Calculated properties

CoNi2Al3 in P-3m1 / r²SCAN+rVV10 / unit cell volume (Z = 1) 69.18 Å³